Calculated properties

monoclinic La₂Cu₇Zn₃ [P2/m, #10]; r²SCAN; plasma frequency: 4.51 eV; rms Fermi velocity: 4.72 ×10⁵ m/s; resistivity times mean free path: 12.3 ×10⁻¹⁶ Ω m²; lowest plasma frequency: 3.65 eV; highest plasma frequency: 5.63 eV; resistivity times mean free path along best axis: 8.72 ×10⁻¹⁶ Ω m²
tetragonal CoPt₂ [I4₁/amd, #141]; r²SCAN; plasma frequency: 4.45 eV; rms Fermi velocity: 3.65 ×10⁵ m/s; resistivity times mean free path: 11.3 ×10⁻¹⁶ Ω m²; lowest plasma frequency: 4.09 eV; highest plasma frequency: 4.63 eV; resistivity times mean free path along best axis: 10.3 ×10⁻¹⁶ Ω m²
tetragonal Ni₂FeSi [P4/mmm, #123]; r²SCAN; plasma frequency: 1.67 eV; rms Fermi velocity: 1.83 ×10⁵ m/s; resistivity times mean free path: 36.1 ×10⁻¹⁶ Ω m²; lowest plasma frequency: 1.30 eV; highest plasma frequency: 1.83 eV; resistivity times mean free path along best axis: 31.7 ×10⁻¹⁶ Ω m²
MgMnAlS4 [Imma]; r²SCAN; plasma frequency: 1.54 eV; rms Fermi velocity: 2.81 ×10⁵ m/s; resistivity times mean free path: 62.7 ×10⁻¹⁶ Ω m²; lowest plasma frequency: 1.31 eV; highest plasma frequency: 1.80 eV; resistivity times mean free path along best axis: 50.6 ×10⁻¹⁶ Ω m²
monoclinic La₄NiIr₂ [C2/m, #12]; r²SCAN; plasma frequency: 3.23 eV; rms Fermi velocity: 3.72 ×10⁵ m/s; resistivity times mean free path: 18.4 ×10⁻¹⁶ Ω m²; lowest plasma frequency: 2.96 eV; highest plasma frequency: 3.55 eV; resistivity times mean free path along best axis: 15.1 ×10⁻¹⁶ Ω m²
monoclinic Y₄CO₃ [P2/c, #13]; r²SCAN; plasma frequency: 4.81 eV; rms Fermi velocity: 7.06 ×10⁵ m/s; resistivity times mean free path: 15.8 ×10⁻¹⁶ Ω m²; lowest plasma frequency: 4.25 eV; highest plasma frequency: 5.23 eV; resistivity times mean free path along best axis: 13.9 ×10⁻¹⁶ Ω m²
orthorhombic Mg₁₄HfSb [Amm2, #38]; r²SCAN; plasma frequency: 4.32 eV; rms Fermi velocity: 5.80 ×10⁵ m/s; resistivity times mean free path: 16.5 ×10⁻¹⁶ Ω m²; lowest plasma frequency: 3.88 eV; highest plasma frequency: 4.72 eV; resistivity times mean free path along best axis: 14.4 ×10⁻¹⁶ Ω m²
Sr2Cu4GaSn3 [P-4m2]; r²SCAN; plasma frequency: 5.48 eV; rms Fermi velocity: 7.82 ×10⁵ m/s; resistivity times mean free path: 13.3 ×10⁻¹⁶ Ω m²; lowest plasma frequency: 4.89 eV; highest plasma frequency: 5.75 eV; resistivity times mean free path along best axis: 11.8 ×10⁻¹⁶ Ω m²
tetragonal La₂Pd₃GeSi₄ [P4̄m2, #115]; r²SCAN; plasma frequency: 3.99 eV; rms Fermi velocity: 5.85 ×10⁵ m/s; resistivity times mean free path: 19.5 ×10⁻¹⁶ Ω m²; lowest plasma frequency: 2.51 eV; highest plasma frequency: 4.55 eV; resistivity times mean free path along best axis: 15.4 ×10⁻¹⁶ Ω m²
rhombohedral Ca₂Au₅Zn₁₂ [R3̄m, #166]; r²SCAN; plasma frequency: 4.31 eV; rms Fermi velocity: 6.02 ×10⁵ m/s; resistivity times mean free path: 17.9 ×10⁻¹⁶ Ω m²; lowest plasma frequency: 4.17 eV; highest plasma frequency: 4.58 eV; resistivity times mean free path along best axis: 16.5 ×10⁻¹⁶ Ω m²
orthorhombic La₃Y [Cmmm, #65]; r²SCAN; plasma frequency: 3.61 eV; rms Fermi velocity: 3.44 ×10⁵ m/s; resistivity times mean free path: 14.0 ×10⁻¹⁶ Ω m²; lowest plasma frequency: 3.38 eV; highest plasma frequency: 3.87 eV; resistivity times mean free path along best axis: 12.7 ×10⁻¹⁶ Ω m²
Sc2Au2Zn15 [R-3m]; r²SCAN; plasma frequency: 4.08 eV; rms Fermi velocity: 5.10 ×10⁵ m/s; resistivity times mean free path: 16.6 ×10⁻¹⁶ Ω m²; lowest plasma frequency: 3.83 eV; highest plasma frequency: 4.54 eV; resistivity times mean free path along best axis: 13.3 ×10⁻¹⁶ Ω m²
Zr3TaTe8 [R-3m]; r²SCAN+rVV10; plasma frequency: 2.58 eV; rms Fermi velocity: 4.41 ×10⁵ m/s; resistivity times mean free path: 35.1 ×10⁻¹⁶ Ω m²; lowest plasma frequency: 0.96 eV; highest plasma frequency: 3.09 eV; resistivity times mean free path along best axis: 24.9 ×10⁻¹⁶ Ω m²
Mg4ScNb3N8 [R-3m]; r²SCAN; plasma frequency: 3.79 eV; rms Fermi velocity: 5.01 ×10⁵ m/s; resistivity times mean free path: 18.0 ×10⁻¹⁶ Ω m²; lowest plasma frequency: 2.71 eV; highest plasma frequency: 4.23 eV; resistivity times mean free path along best axis: 14.7 ×10⁻¹⁶ Ω m²
tetragonal YSc₄ [I4/mmm, #139]; r²SCAN; plasma frequency: 2.46 eV; rms Fermi velocity: 2.33 ×10⁵ m/s; resistivity times mean free path: 21.0 ×10⁻¹⁶ Ω m²; lowest plasma frequency: 1.47 eV; highest plasma frequency: 2.82 eV; resistivity times mean free path along best axis: 15.7 ×10⁻¹⁶ Ω m²
tetragonal MgVRh₂ [P4/mmm, #123]; r²SCAN; plasma frequency: 2.61 eV; rms Fermi velocity: 2.50 ×10⁵ m/s; resistivity times mean free path: 19.8 ×10⁻¹⁶ Ω m²; lowest plasma frequency: 2.52 eV; highest plasma frequency: 2.78 eV; resistivity times mean free path along best axis: 18.1 ×10⁻¹⁶ Ω m²